potassium auride [Cmcm] by vdW-DF-cx → unit cell volume (Z = 4) 256.4 Å³, volume per atom 32.05 Å³
Ag₂LaLuS₄ [P1̄] by r²SCAN → unit cell volume (Z = 2) 377.8 Å³, volume per atom 23.61 Å³
Pd₅AgSi [P4/mmm] by optB88-vdW → unit cell volume (Z = 1) 110.3 Å³, volume per atom 15.75 Å³
LiCa₂CuSb₄ [P4̄m2] by r²SCAN+rVV10 → unit cell volume 193.1 Å³, number of formula units Z 1, volume per atom 24.14 Å³
Ni₂BiTe [P6̄m2] by PBEsol → unit cell volume 73.00 Å³, number of atoms in the cell 4
NiAg7Al8 [Pm-3m] by EAM (force field) → unit cell volume 279.3 Å³, number of formula units Z 1, volume per atom 17.46 Å³
ZrPd₂Ga [Fm3̄m] by r²SCAN → unit cell volume (Z = 4) 263.5 Å³
pyrite-type osmium disulfide by r²SCAN → unit cell volume 179.3 Å³, number of formula units Z 4, volume per atom 14.94 Å³
orthorhombic GdVO₃ by r²SCAN → unit cell volume 229.8 Å³, number of formula units Z 4
InGa3Se4 [R3m] by r²SCAN+rVV10 → unit cell volume (hexagonal axes, 48 atoms) 1235 Å³
Ti₃HfNb₂GeSi₂ [Amm2] by r²SCAN → unit cell volume (18 atoms) 295.6 Å³
Pd₃Au [I4/mmm] by EAM (force field) → unit cell volume 122.2 Å³, number of atoms in the cell 8
wurtzite BeTe [P63mc] by PET-OMAD-S (machine-learned potential) → unit cell volume (4 atoms) 88.51 Å³
Fe₂Pt₃ [I4/mmm] by PBEsol → unit cell volume (Z = 2) 137.5 Å³, volume per atom 13.75 Å³
Ruddlesden–Popper Ba₃Sn₂O₇ by PBE → unit cell volume (Z = 2) 382.0 Å³
Ba₃O [Cmme] by r²SCAN → unit cell volume (Z = 4) 887.5 Å³